Task: estimate the r2SCAN meta-GGA result for the (001) surface plane of fcc nickel (21.1-Å-thick slab).
Answer: electron spin polarization in an energy window around EF -77.24 % and largest local spin magnetic moment μ_spin 0.870 μ_B

Q: What does r2SCAN meta-GGA give for Ce2 Ge5 Pt3 [Ibam]?
A: The volume is 19.3 Å³ per atom.